Simulation summary

Calculations on CSe2 (space group Cmce) with PET-OMAD-S+D3(BJ) (machine-learned potential) (remark: doubtful: it relaxed to a cell whose proportions differ from the given one's by over 8%) yield a unit cell volume of 293.7 Å³, a number of atoms in the cell of 12 and a volume per atom of 24.47 Å³. With DFT (r2SCAN), we obtain for Er2Al3N5 (space group P2/m) a volume of the unit cell (Z = 2) of 245.2 Å³. Calculations on platinum tin antimonide (Pt6SnSb) (space group Fm-3m, #225) with PET-OMat-S (machine-learned potential) yield a cell volume V (Z = 4) of 540.3 Å³ and a volume per atom of 16.88 Å³. Calculations on cesium magnesium zinc fluoride (Cs2MgZnF6) (space group Fm-3m, #225) with PBEsol+U yield a unit cell volume of 579.5 Å³ and a number of formula units Z of 4. With DFT (r2SCAN), we obtain for rubidium uranium oxide (Rb4U5O15) (space group P4/mmm, #123) a volume of the unit cell (Z = 1) of 398.4 Å³. Calculations on intermetallic Sc6IrAlSn (space group P-6, #174) with DFT (r2SCAN) yield a unit cell volume (9 atoms) of 198.2 Å³. With DFT (LDA), we obtain for CdAl4P4Te (space group R3m, #160) a unit cell volume (hexagonal axes) of 664.3 Å³, a number of atoms in the cell of 30 and a volume per atom of 22.14 Å³. Calculations on terbium diboride (space group P6/mmm, #191) with RPBE yield a volume of the unit cell of 37.65 Å³ and a number of atoms in the cell of 3. Calculations on TaV2Pt (space group Ama2) with DFT-PBEsol yield a unit cell volume of 236.0 Å³, a number of atoms in the cell of 16 and a volume per atom of 14.75 Å³. Calculations on intermetallic PdAu4Ag3 (space group I4/mmm, #139) with DFT (r2SCAN) yield a cell volume (Z = 2) of 272.6 Å³. Calculations on vanadium palladium nitride (V2PdN) (space group P63/mmc, #194) with mBEEF yield a cell volume (Z = 2) of 91.53 Å³. With DFT (r2SCAN), we obtain for Ba2Ir3O8 (space group P-1) a cell volume V of 197.3 Å³ and a number of atoms in the cell of 13.